First-principles data

LaMnSbO6 (space group P312) by rVV10+U (remark: without LO-TO splitting) => top zone-centre optical mode 641 1/cm
TaNb14Ge (space group P4/mmm) by r²SCAN => plasma energy 5.43 eV, vF,rms 4.10 ×10⁵ m/s, resistivity–mean free path product (ρλ) 7.29 ×10⁻¹⁶ Ω m², smallest intraband plasma frequency 5.38 eV, maximum plasma energy ħω_p 5.51 eV, figure of merit ρλ along the optimal transport axis 7.01 ×10⁻¹⁶ Ω m²
Cr3Al4 (space group I4/mmm), (100) surface, 6.0 Å film by AM05 => largest local spin magnetic moment μ_spin 3.816 Bohr magnetons
KCr3S5 (space group C2/m) by HSE => calculated electronic band gap 2.09 eV
CaP4O11 (space group Cmce) by HSE => calculated minimum direct band gap 7.41 eV, bandgap calculated with spin–orbit coupling (SOC) 7.41 eV
WAlO4 (space group Cmmm), +1.5% [010] uniaxial strain, lateral dimensions fixed by PET-OMAD-S (machine-learned potential) => strain-induced change in total energy 3.070 meV/atom, uniaxial stress (+ tensile, − compressive) 6.138 GPa
YNi2GaSi (space group P4/nmm) by r²SCAN => ε″ (interband, 0.5 eV) 93, ε″ (interband, 0.75 eV) 38, ε″ (interband, 1 eV) 22, ε″ (interband, 1.25 eV) 16, ε″ (interband, 1.5 eV) 12, ε″ (interband, 2 eV) 13
vanadium tetrafluoride (space group P2_1/c) by r²SCAN+rVV10 => bulk modulus K 29 GPa
Ag3ZrF7 (space group Cm) by r²SCAN (remark: without LO-TO splitting) => top zone-centre optical mode 546 1/cm
ilmenite-type magnesium metagermanate, uniaxial strain ∥ [1-100]: -1% by HSE06+BSE => n(589 nm) with excitonic effects 1.896 [observed: unstrained MgGeO3 (phase not stated): refractive index = 1.759 (at 589 nm, greatest principal value)]
rhombohedral Ba2BiSbO6(01-12) grown on tetragonal PbTiO3(210) by r²SCAN+rVV10 => minimum atom–atom distance between film and substrate 1.81 Å
Ga3AlN4 (space group Pm) by r²SCAN (remark: signs depend on the cell's orientation) => electro-optical coefficient r42 -0.14 pm/V, electro-optical coefficient r23 -0.10 pm/V, electro-optical coefficient r13 0.02 pm/V, electro-optical coefficient r51 0.02 pm/V